At the r²SCAN+U level, Mg2CoTa2O8 (C2/c) (at 300 K) shows a κL,a of 4.4 W m⁻¹ K⁻¹, a b-direction phonon thermal conductivity kph of 4.5 W m⁻¹ K⁻¹ and a phonon thermal conductivity parallel to c of 6.0 W m⁻¹ K⁻¹.
According to r²SCAN+rVV10, BaAgNbSe4 (P21/m) has an EFG Vzz (Ag) of -7.04 ×10²¹ V/m², a (Vxx − Vyy)/Vzz at the Ag site of 0.48, an EFG Vzz (Ba) of -6.61 ×10²¹ V/m², a (Vxx − Vyy)/Vzz at the Ba site of 0.54, a size of the Ba NMR quadrupolar coupling CQ of 37.7 MHz and a highest Ba NQR frequency of 19.8 MHz.
According to r2SCAN, Ba2PdThO6 (Fm-3m, cubic) has an enthalpy of formation of -2.66 eV atom⁻¹.
According to r²SCAN+rVV10, PbThI6 (P-31c, trigonal) has a one-dimensional rms displacement of Pb atoms at 298 K of 0.166 angstrom, a one-dimensional rms displacement of Th atoms at 298 K of 0.137 angstrom and a one-dimensional rms displacement of I atoms at 298 K of 0.185 angstrom.
At the r2SCAN level, ZrCuInGa (Pmmm, orthorhombic) shows an ε′(633 nm) of 9.1 and an imaginary relative permittivity (2nk) at 633 nm of 18.
According to r²SCAN shifted to the HSE06 gap, Ru2SeS3 (P21, monoclinic) has a zero-frequency electronic refractive index of 3.61, an ion-clamped dielectric constant of 13.0, a refractive index n (λ = 589 nm) of 4.08, a double refraction at long wavelengths of 0.039, a birefringence value (Δn) at λ = 589 nm of 0.061 and an E_onset (direct absorption, α = 1/μm) of 2.39 eV.
At the r2SCAN level, Ti4GaPN2 (P-6m2, hexagonal) shows an EFG Vzz (Ga) of -15.3 ×10²¹ V/m², a (Vxx − Vyy)/Vzz at the Ga site of 0.00, a size of the Ga NMR quadrupolar coupling CQ of 63.2 MHz, a highest Ga NQR frequency of 31.6 MHz, an EFG Vzz (P) of -2.66 ×10²¹ V/m² and a (Vxx − Vyy)/Vzz at the P site of 0.00.
According to r²SCAN+rVV10, ScSbSe3 (P21/m, monoclinic) has an IE (monolayer) of 5.56 eV, a χ (monolayer) of 4.60 eV, a layer thickness d (between outermost atomic centres) of 6.62 angstrom, an interlayer spacing in the crystal of 9.66 angstrom and a d_min (interlayer, atom to atom) of 3.83 angstrom.